Calculated properties

Na2RbRhCl6 in R3 by PET-OMat-S+D3(BJ) (machine-learned potential) → ΔE_f -1.60 eV per atom